According to DFT-r2SCAN, Mn2ZnN in #63 has an unscreened plasma frequency of 2.99 eV, a root-mean-square Fermi velocity of 4.38 ×10⁵ m/s, a ρ·λ of 25.7 ×10⁻¹⁶ Ω m², a ħω_p,min of 1.93 eV, a largest principal plasma frequency of 4.01 eV and an electrical resistivity times electron mean free path (ρ·λ) for transport along the best axis of 14.0 ×10⁻¹⁶ Ω m².
At the DFT-r2SCAN level, Ac2TiP2N6 in #166 shows a ⟨V_Bader⟩(Ac) of 21.2 Å³, a ⟨V_Bader⟩(Ti) of 7.2 Å³, a ⟨V_Bader⟩(P) of 5.3 Å³ and a ⟨V_Bader⟩(N) of 14.1 Å³.
At the HSE06 with spin–orbit coupling level, p-type carriers in rocksalt yttrium bismuthide shows a thermoelectric power (TEP) at 600 K with doping of 1e+18 per cubic centimetre of -13 uV/K, a thermoelectric power (TEP) at 600 K with doping of 1e+19 per cubic centimetre of -13 uV/K, a thermoelectric power (TEP) at 600 K with doping of 1e+20 per cubic centimetre of -13 uV/K and a thermoelectric power (TEP) at 600 K with doping of 1e+21 per cubic centimetre of -2 uV/K.
At the DFT-r2SCAN level, CsCe2(PO4)3 in #167 shows a 5p orbital population per Cs atom (occupied states) of 6.0, a centre of gravity of the occupied Cs 5p states with respect to the top of the valence band of -5.67 eV, a 5d orbital population per Ce atom (occupied states) of 1.4, a centre of gravity of the occupied Ce 5d states with respect to the top of the valence band of -3.49 eV, a 4f orbital population per Ce atom (occupied states) of 0.8 and a centre of gravity of the occupied Ce 4f states with respect to the top of the valence band of -1.56 eV.
At the r2SCAN+rVV10 level, rhombohedral Bi2Se3(0001) with a TiSi2(001) (Fddd) overlayer (remark: this method failed a lab check: work of separation) shows an ideal work of separation (W_sep) of 0.77 J/m^2.
At the r2SCAN+U level, C-type iron(III) metaphosphate shows a Néel temperature TN of 8.3 K, a molecular-field ordering temperature of 14 K, a θCW of -16 K, a magnon bandwidth W of 1.7 meV, a largest spin-wave velocity of 0.98 km/s and a slowest spin-wave velocity vsw of 0.33 km/s.
At the DFT-r2SCAN level, Sr2Pd3Si in #166 shows a ⟨V_Bader⟩(Sr) of 17.4 Å³, a ⟨V_Bader⟩(Pd) of 21.7 Å³ and a ⟨V_Bader⟩(Si) of 19.3 Å³.
According to DFT-r2SCAN, TiVRh6 in #123 has a worst-axis resistivity scaling figure of merit ρ0 × λ of 10.5 ×10⁻¹⁶ Ω m².
According to r2SCAN+rVV10, YPSe3S in P-1 (at 600 K) has an a-axis κph within one 100 nm crystallite of 1.1 W/mK, an intragrain lattice thermal conductivity along b for a grain size of 100 nm of 0.86 W/mK and a lattice thermal conductivity κL of an individual 100 nm crystallite along the c axis of 0.34 W/mK.
According to r2SCAN+rVV10, Pb2NpS4 in #55 has an electric field gradient Vzz at Pb of 9.44 ×10²¹ V/m² and an asymmetry parameter η of the Pb EFG tensor of 0.61.
At the DFT-r2SCAN level, LaMgSn in I4/mmm shows a B0 of 53 GPa.
According to r2SCAN+rVV10, CsGeTaS5 in P-1 has a distance to the convex hull of 0.0 meV per atom, a cohesive energy (E_coh) of 4.60 eV/atom, a density ρ of 4.38 g cm⁻³ and a heat of formation with spin-orbit effects included of -1.028 eV/atom. When it is measured, the density is 4.363 g/cm³ (triclinic, calculated from X-ray cell).
At the DFT-PBEsol level, AuScO2 in #166 shows a V/N of 13.5 Å³/atom.
At the r2SCAN+rVV10 level, GeSi3S8 in #81 (temperature: 300) shows a c-axis lattice thermal conductivity at 300 K from the Boltzmann transport equation with r2SCAN of 10.43 W/mK.
At the DFT-r2SCAN level, the (001) surface of MgCuAs in P4/nmm (ending in Mg over As) shows a calculated surface bandgap Eg of 0.12 eV.
At the DFT-r2SCAN level, ScPd5Zn4 in #123 shows an electric field gradient Vzz at Sc of 1.55 ×10²¹ V/m², an asymmetry parameter η of the Sc EFG tensor of 0.00, a magnitude of the Sc quadrupole coupling constant of 8.26 MHz and a highest nuclear quadrupole resonance frequency of scandium of 1.77 MHz.
At the r2SCAN+rVV10 level, BiNb3Te3 in P63/m shows a V/N of 26.4 Å³/atom.
At the DFT-r2SCAN level, Nd3MnAlS7 in P63 shows a per-axis rms displacement of Nd atoms from equilibrium at 298 K of 0.091 Å, a per-axis rms displacement of Mn atoms from equilibrium at 298 K of 0.101 Å, a per-axis rms displacement of Al atoms from equilibrium at 298 K of 0.089 Å and a per-axis rms displacement of S atoms from equilibrium at 298 K of 0.091 Å.
According to DFT-r2SCAN, Sc4P3S in #221 has a Sc 3d PDOS at EF (states/eV/Sc atom) of 0.35, a P 3p PDOS at EF (states/eV/P atom) of 0.064 and a S 3p PDOS at EF (states/eV/S atom) of 0.041.
At the DFT-HSE06 level, SrAcMo2O8 in #119 shows a calculated band gap of 1.22 eV.
At the DFT-r2SCAN level, BaCrSe2F in #11 (at 600 K) shows a median mean free path of heat-carrying phonons of 9.1 nm, a thermal-conductivity-weighted median phonon group velocity of 2.0 km/s and a median τph (heat carriers) of 4.1 ps.
According to DFT-r2SCAN, TaNi2Pd in #139 has an electric field gradient Vzz at Ta of 0.34 ×10²¹ V/m², an asymmetry parameter η of the Ta EFG tensor of 0.00, a magnitude of the Ta quadrupole coupling constant of 25.8 MHz, a highest nuclear quadrupole resonance frequency of tantalum of 5.53 MHz, an electric field gradient Vzz at Ni of -1.80 ×10²¹ V/m² and an asymmetry parameter η of the Ni EFG tensor of 0.00.
According to r2SCAN+rVV10, KMoO2F in #152 has a net magnetic moment μ of 0.00 μB per atom.
According to DFT-HSE06, LiCeSbO in #129 has a largest magnitude of the magnetisation integrated over one Ce-centred atomic sphere of 0.82 μ_B.